Computed values

* AgPAsN in I2_12_12_1, no. 24: r2SCAN meta-GGA cell volume V (16 atoms) 266.8 Å³
* Ti2AlSi in I4/mmm, no. 139: GGA-PBE cell volume V (Z = 2) 121.4 Å³, volume per atom 15.17 Å³
* In2Al2AsN3 in P3m1: GGA-PBEsol cell volume V (8 atoms) 123.7 Å³
* LiPt2Sn in P6_3/mmc, no. 194: GGA-PBE cell volume V 144.5 Å³, number of formula units Z 2, volume per atom 18.06 Å³
* AgGeSb in P2_13, no. 198: GGA-PBEsol cell volume V 266.6 Å³, number of formula units Z 4
* Ni2As2O7 in P1, no. 1: r²SCAN+U cell volume V 378.5 Å³, number of atoms in the cell 33
* Ga7Ti8IrF48 in P-1, no. 2: r²SCAN+U cell volume V 800.0 Å³, number of atoms in the cell 64, volume per atom 12.50 Å³
* YBa2NbO6 in P4/mmm: MACE-MPA-0 (machine-learned potential) cell volume V (10 atoms) 158.8 Å³, volume per atom 15.88 Å³
* Al2AsSb in R3m, no. 160: DFT-LDA cell volume V (hexagonal axes) 306.7 Å³, number of formula units Z 3, volume per atom 25.56 Å³
* cassiterite (SnO2): DFT-LDA cell volume V (6 atoms) 72.48 Å³
* Sc4C3 in R-3m, no. 166: DFT-LDA cell volume V (hexagonal axes) 319.8 Å³, number of atoms in the cell 21
* W3Nb3Pt2 in P-4m2, no. 115: GGA-PBEsol cell volume V 128.5 Å³, number of atoms in the cell 8
* CsHgSbSe2S in Cmc2_1, no. 36: DFT-LDA cell volume V 698.0 Å³, number of formula units Z 4
* BaPdSc2O6 in P2_1/c, no. 14: r²SCAN+rVV10 cell volume V (80 atoms) 1087 Å³
* ErAl2Si2 in P-3m1, no. 164: r2SCAN meta-GGA cell volume V 97.95 Å³, number of formula units Z 1
* ScHfN2 in R-3m: GGA-PBEsol cell volume V (hexagonal axes) 135.0 Å³, number of formula units Z 3
* BaCuSn in P-6m2, no. 187: WC cell volume V 86.19 Å³, number of formula units Z 1, volume per atom 28.73 Å³
* K2LiOs2O6 in R-3, no. 148: AM05 cell volume V (hexagonal axes, Z = 3) 456.8 Å³
* GaAl2BP4 in Pm, no. 6: GGA-PBEsol cell volume V (Z = 1) 143.0 Å³
* Ba3SrSi8 in Cmmm: GGA-PBEsol cell volume V 574.1 Å³, number of formula units Z 2, volume per atom 23.92 Å³
* scheelite-type PbWO4 in I4_1/a, no. 88: HSE06 hybrid DFT cell volume V (24 atoms) 366.8 Å³
* Hf2ZrN in Immm, no. 71: PET-OMat-S (machine-learned potential) cell volume V (Z = 2) 141.3 Å³
* Sc2Se3 in R-3m, no. 166: PBE+D3(BJ) cell volume V (hexagonal axes) 349.2 Å³, number of atoms in the cell 15
* scheelite LiYF4: B3LYP cell volume V (Z = 4) 292.6 Å³, volume per atom 12.19 Å³
* CaTi2O4 in Cmcm, no. 63: revPBE cell volume V (28 atoms) 312.4 Å³
* MgGa2GeO6 in R3, no. 146: r²SCAN+rVV10 cell volume V (hexagonal axes, Z = 3) 286.2 Å³
* Si2SnGe in Cc, no. 9: MS-PBEl cell volume V 385.9 Å³, number of atoms in the cell 16
* RuIrGaAl in P4mm, no. 99: PET-OMat-S (machine-learned potential) cell volume V 55.16 Å³, number of atoms in the cell 4, volume per atom 13.79 Å³
* HfSi in Cmmm, no. 65: GGA-PBEsol cell volume V (4 atoms) 67.74 Å³, volume per atom 16.93 Å³
* TiTaWCo9 in P4mm: MS2 cell volume V (12 atoms) 135.5 Å³, volume per atom 11.29 Å³
* CTe2 in Pbcn, no. 60: HSE06+D3 cell volume V 464.0 Å³, number of atoms in the cell 12
* PtSi in P63/mmc: PET-OMat-S (machine-learned potential) cell volume V (Z = 2) 64.31 Å³